SrBePaN3 (space group P21/m) by r2SCAN => atomic volume 14.8 Å3/atom
SrPt4B4 (space group I4/m) by r2SCAN => N_4d(EF) of Sr in states/(eV·Sr atom) 0.18, N_5d(EF) of Pt in states/(eV·Pt atom) 0.17, N_2p(EF) of B in states/(eV·B atom) 0.17
SnICl (space group Pnma, No. 62) by r²SCAN+rVV10 => shear modulus of elasticity 10.8 GPa, Young's modulus E 26.5 GPa, Poisson's coefficient ν 0.23, D_calc 4.93 g/cm3, bulk modulus 15.1 GPa, elastic anisotropy (universal index) 0.92
ordered Mg0.4Cd0.6Se (space group I-4m2, No. 119) by r²SCAN and r²SCAN+rVV10 => maximum Pockels coefficient r_max 3.02 pm/V, max. electro-optic FOM (n³r) 37.9 pm/V, max. EO figure of merit n³r/εr (εr parallel to the field) 4.54 pm/V
ordered Ta0.5Nb0.5C (space group R-3m, No. 166) by r2SCAN => K0 325 GPa
RhRuF6 (space group R-3, No. 148) by r²SCAN and HSE06 => high-frequency dielectric constant 3.91, lattice contribution to the static dielectric constant 1.44, index of refraction (n) 1.98, linear birefringence 0.085, normal-incidence reflectivity from ε∞ 0.108, αel 11.3 Å³ per formula unit
L12 Pd3Sn, Bi on the Pd site (Bi_Pd), 1 out of 24 by r2SCAN (remark: doubtful) => substitutional energy 2.13 eV
Sr2Ni2GeN (space group Immm, No. 71) by r2SCAN => avg. Im ε_inter for λ from 800 to 2500 nm 14